[r²SCAN+rVV10] NaCuCrTe3 (P2_1/m): N(E_F) = 0.28 per eV per atom
[PBEsol] NaHS (I4/m), -1.2% biaxial strain in the (001) plane: frequency of the lowest Γ-point optical mode (negative values denote imaginary frequencies) = 42.26 cm^-1, direction-averaged optical dielectric constant = 3.875, mean long-wavelength refractive index = 1.969, birefringence Δn (n_e − n_o) = -0.162
[r2SCAN] PdGaRhO6 (P4_2nm): E_form = -1.00 eV per atom
[r²SCANh] Zn32PoO16S15 (I-4): net magnetic moment μ = 0.00 Bohr magnetons per atom
[r2SCAN] Ba2Pd6AgGe (C2/m): elastic constant C44 = 28.0 GPa, elastic constant C55 = 29.3 GPa, elastic constant C66 = 31.4 GPa, elastic constant C15 = -8.1 GPa, elastic constant C25 = -15.2 GPa, elastic constant C35 = -10.6 GPa
[r²SCAN with HSE06 band edges] Ca2Al2Sn2O9 (Pbcn), substitutional F impurity at the O site, site 4c at 0 0.47 0.25, in the growth that favours it most (remark: further charges may be stable): formation energy E_f of the defect with charge +1 for a Fermi level at the top of the valence band = -2.43 eV, formation energy E_f of the defect with charge -1 for a Fermi level at the top of the valence band = 6.61 eV
[r2SCAN] CdNb2O6 (Amm2): CBM effective mass = 1.30 m_0
[r2SCAN] ZrTaZn4 (F-43m): N(E_F) = 0.51 per eV per atom
[r2SCAN] Ti3Al2Sn (Cmmm): Al–Al nearest-neighbor distance = 2.76 angstrom, Ti–Ti nearest-neighbor distance = 2.82 angstrom, first-neighbor distance r(Ti–Sn) = 2.90 angstrom
[r2SCAN] BaPdAu2 (R-3m) (remark: doubtful): electron-phonon resistivity at 300 K = 25.5 uOhm cm
[r²SCAN+rVV10 with HSE06 band edges] Mg3HgSe4 (P-43m), substitutional Li impurity at the Hg site (remark: further charges may be stable): spectral width of the emission at T = 300 K (e⁻ capture, initial q = 0) = 0.45 eV
[AMSET without the carriers' screening of phonons (r²SCAN's bands fitted to HSE06's, with spin-orbit coupling)] Cd2Zn2Te3Se (C2): p-type carrier mobility at 600 K computed with AMSET = 25 cm²/(V s), (S²σ)_max for hole doping (AMSET, T = 600 K) = 11.5 μW/(cm K²), p-type Seebeck coefficient S (10¹⁹ cm⁻³, 600 K, AMSET) = 369 μV/K, figure of merit zT at 600 K and optimal hole doping, using an assumed value of κ_l = 0.47, AMSET hole mobility along the second-best axis at 600 K = 23 cm²/(V s), hole POP scattering rate at 600 K (undoped crystal) = 114.9 per ps
[r²SCAN + SOC] primitive-mixed CuAu Cu2ZnSnS4, conduction-band electrons (remark: The undoped crystal's own electrons and holes change the coefficient by 10 μV/K or more up to 10¹⁸ per cm³ at 300 K, up to 10¹⁹ at 600 K and up to 10²⁰ at 900 K, and the second set's often at heavier doping and lower temperature too. Those values hang on the gap, and on giving electrons and holes the same relaxation time. r2SCAN usually makes a gap too narrow. HSE06 gives these bands a gap of 0.98 eV): maximum S²σ/τ at 300 K = 2.9 ×10¹⁰ W/(m K² s), maximum S²σ/τ at 600 K = 8.9 ×10¹⁰ W/(m K² s), maximum S²σ/τ at 900 K = 16 ×10¹⁰ W/(m K² s)
[r²SCAN+U] FeAs2O4 (P4_2/mbc): E_hull = 0.0 meV atom⁻¹, density = 4.38 g/cm^3
[HSE06] Y3AlO6 (Cmc21), (010) surface, ending in 2 O over O, from the bulk band edges: surface electron affinity = 1.88 eV
[r²SCAN+rVV10 with HSE06 band edges] 2H-WS2 (P63/mmc), W vacancy, in the growth that favours it most: formation energy E_f of the defect with charge -2 for a Fermi level at the top of the valence band = 5.51 eV, formation energy E_f of the defect with charge -3 for a Fermi level at the top of the valence band = 7.10 eV, formation energy E_f of the defect with charge -4 for a Fermi level at the top of the valence band = 8.87 eV